[r2SCAN] ErZrSb (I4/mmm), (101) surface, ending in half a plane of Zr over Er: surface energy = 1.51 J/m²